{"compound": "Ni2NpSi2", "space_group": "I4/mmm", "method": "PBE", "largest atomic moment [μB]": 3.34, "magnetisation [T]": 0.00, "size of the spin polarisation at Fermi level [%]": 0.0, "lead of parallel spins over the best other order [meV per magnetic atom]": -70}
{"compound": "Li2SrCaN2", "space_group": "P-4m2", "method": "AFQMC on the volume (against r²SCAN)", "correction by AFQMC to the volume [%]": 1.0}
{"compound": "Cl4N2O4S5", "space_group": "C2", "method": "r²SCAN+D4", "density [g/cm³]": 2.07}
{"compound": "cubic Rb2Se", "system": "-2.25% biaxial strain parallel to (001), zero out-of-plane strain", "method": "HSE06@PBE", "calculated band gap [eV]": 2.72}